Calculated properties

crystal, space group, theory, elastic constant (C11) [GPa], elastic constant (C12) [GPa], elastic constant (C13) [GPa], elastic constant (C33) [GPa], elastic constant (C44) [GPa], elastic constant (C66) [GPa]
Sc4RhAg3, P4/mmm, r2SCAN, 122, 93.1, 87.6, 120, 45.8, 41.2